calcium magnesium metasilicate (space group C2/c), p-type carriers; HSE06 with spin–orbit coupling (remark: The holes are so heavy that they may hop rather than move in bands, which the calculation assumes); thermoelectric power at 900 K and a carrier density of 1e+18 cm⁻³ 875 μV K⁻¹; thermoelectric power at 900 K and a carrier density of 1e+19 cm⁻³ 676 μV K⁻¹; thermoelectric power at 900 K and a carrier density of 1e+20 cm⁻³ 478 μV K⁻¹; thermoelectric power at 900 K and a carrier density of 1e+21 cm⁻³ 281 μV K⁻¹
CoPtTe4 (space group P2/m); r²SCAN+rVV10; ρ × λ (worst axis) 38.1 ×10⁻¹⁶ Ω m²